Calculated properties

Within r²SCAN, LiCu2 in Fd-3m is found to have a volume of the conventional unit cell (24 atoms) of 319.7 Å³.
Within HSE06, BaSnB2O6 in R-3, rhombohedral is found to have a volume of the conventional unit cell (hexagonal axes) of 387.3 Å³ and a number of atoms in the cell of 30.
Co2HfLiH6 in Fm-3m, cubic was studied in r²SCAN, where its volume of the conventional unit cell equals 277.2 Å³, its number of atoms in the cell equals 40 and its volume per atom equals 6.930 Å³.
Within PET-OMat-S (machine-learned potential), AgZr5 in P4/mmm, tetragonal is found to have a volume of the conventional unit cell (6 atoms) of 133.4 Å³.
Within PET-MAD-S 1.6 (machine-learned potential), TlGaPAs in R3m is found to have a volume of the conventional unit cell (hexagonal axes, Z = 6) of 604.9 Å³.
HgZnSSe in Cc, monoclinic was studied in PBEsol, where its volume of the conventional unit cell (16 atoms) equals 377.5 Å³.
Within r²SCAN, Pb2SSe in C2/m, monoclinic is found to have a volume of the conventional unit cell of 448.7 Å³, a number of formula units Z of 4 and a volume per atom of 28.04 Å³.
Within r2SCAN+rVV10, LuLi3F6 in C2/m, monoclinic is found to have a volume of the conventional unit cell of 215.8 Å³, a number of atoms in the cell of 20 and a volume per atom of 10.79 Å³.
Hg5CdS2Se4 in P1, triclinic was studied in PBEsol, where its volume of the conventional unit cell equals 330.0 Å³, its number of atoms in the cell equals 12 and its volume per atom equals 27.50 Å³.
Within r²SCAN, Fe2LaAs2 in I4/mmm, tetragonal is found to have a volume of the conventional unit cell of 189.1 Å³ and a number of formula units Z of 2.
LuRu2P2 in I4/mmm was studied in HSE06, where its volume of the conventional unit cell equals 150.2 Å³ and its number of atoms in the cell equals 10.
Within HSE06, ThP2S6 in P4_2/m, tetragonal is found to have a volume of the conventional unit cell (18 atoms) of 493.6 Å³.
La6RhAl2 in P-62m was studied in r²SCAN, where its volume of the conventional unit cell (9 atoms) equals 271.2 Å³ and its volume per atom equals 30.13 Å³.
Within HSE06+D3, TiAs2O6F2 in P-3m1 is found to have a volume of the conventional unit cell (Z = 1) of 156.8 Å³.
Within revPBE, rock-salt hafnium mononitride in Fm-3m, cubic is found to have a volume of the conventional unit cell of 94.75 Å³ and a number of formula units Z of 4.
Y2Ag2Te in P-6m2 was studied in HSE06, where its volume of the conventional unit cell (5 atoms) equals 133.3 Å³.
Within PET-MAD-S 1.6 (machine-learned potential), Li5KH4At2 in C222, orthorhombic is found to have a volume of the conventional unit cell of 422.6 Å³, a number of formula units Z of 2 and a volume per atom of 17.61 Å³.
Ta2Nb2AsBi3 in Pmm2, orthorhombic was studied in r²SCAN, where its volume of the conventional unit cell equals 173.0 Å³ and its number of atoms in the cell equals 8.
WV8 in I4/mmm, tetragonal was studied in vdW-DF3-opt1, where its volume of the conventional unit cell (Z = 2) equals 239.1 Å³.
Within LDA, SiO2 in I41/amd is found to have a volume of the conventional unit cell of 102.6 Å³, a number of atoms in the cell of 12 and a volume per atom of 8.551 Å³.
Within PET-OMat-S (machine-learned potential), In2GaSc3N6 in Pm, monoclinic is found to have a volume of the conventional unit cell of 141.5 Å³, a number of formula units Z of 1 and a volume per atom of 11.80 Å³.
Cd2Si2P3As in C2, monoclinic was studied in PBEsol, where its volume of the conventional unit cell equals 346.0 Å³ and its number of atoms in the cell equals 16.
Within HSE12, Nb3Mo3PbSi in R3 is found to have a volume of the conventional unit cell (hexagonal axes) of 396.0 Å³ and a number of atoms in the cell of 24.
Within PET-MAD-S 1.6 (machine-learned potential), ZrSi2O6 in P-31m, trigonal is found to have a volume of the conventional unit cell (Z = 1) of 84.74 Å³ and a volume per atom of 9.415 Å³.
Hf3Nb2O10 in I4/mmm was studied in MACE-MPA-0 (machine-learned potential), where its volume of the conventional unit cell equals 323.8 Å³, its number of atoms in the cell equals 30 and its volume per atom equals 10.79 Å³.
Within r²SCAN, FeBr2 in P-3m1 is found to have a volume of the conventional unit cell (Z = 1) of 79.59 Å³.
Within GAM, CuBaSi2 in Cmcm, orthorhombic is found to have a volume of the conventional unit cell (16 atoms) of 330.5 Å³ and a volume per atom of 20.66 Å³.
Within PET-OMat-S+D3(BJ) (machine-learned potential), BiVC2 in P63mc is found to have a volume of the conventional unit cell of 129.9 Å³ and a number of atoms in the cell of 8.
V2Nb in I4_1/amd, tetragonal was studied in r2SCAN+SOC, where its volume of the conventional unit cell (Z = 4) equals 181.0 Å³ and its volume per atom equals 15.08 Å³.
GaBAsSb in P3m1, trigonal was studied in PBEsol, where its volume of the conventional unit cell (12 atoms) equals 243.7 Å³.
Bi2SnPbIn2 in P-6m2, hexagonal was studied in r²SCAN, where its volume of the conventional unit cell equals 179.8 Å³ and its number of formula units Z equals 1.
Within PBE+U, CrCoRbF6 in C2/m, monoclinic is found to have a volume of the conventional unit cell (36 atoms) of 574.6 Å³.